trigonal Al₄Se₃S in No. 156; PBE+D3(BJ); volume of the unit cell (8 atoms): 188.8 Å³
monoclinic Ag₂Sn₃Se₆ in No. 12; DFT-r2SCAN; volume of the unit cell: 536.6 Å³; number of formula units Z: 2; volume per atom: 24.39 Å³
TlBiCdBr6 in P-31c; r2SCAN+rVV10; volume of the unit cell: 634.7 Å³; number of formula units Z: 2; volume per atom: 35.26 Å³
tetragonal Mg₄Se₂STe in No. 121; PET-OMat-S (machine-learned potential); volume of the unit cell: 441.6 Å³; number of atoms in the cell: 16; volume per atom: 27.60 Å³
tetragonal YHf₂NbO₈ in No. 119; DFT-r2SCAN; volume of the unit cell: 322.8 Å³; number of formula units Z: 2
monoclinic LaGaWO₆ in No. 13; DFT-r2SCAN; volume of the unit cell (18 atoms): 247.3 Å³
tetragonal PtAl₄Ga in No. 123; DFT-r2SCAN; volume of the unit cell (Z = 1): 105.8 Å³
cubic KYbF₃ in No. 221; DFT-r2SCAN; volume of the unit cell (5 atoms): 91.90 Å³; volume per atom: 18.38 Å³